DFT results

Formula, Space group, Functional, Result
InCuSb2S5, Cmc2_1, r²SCAN, energy above hull 74 meV/atom; cohesive energy 3.29 eV/atom; density 4.82 g/cm³; formation energy with spin-orbit coupling -0.373 eV/atom
MnSrLi2Cl8, P-1, r2SCAN+U+rVV10, energy above hull 76 meV/atom; density 2.60 g/cm³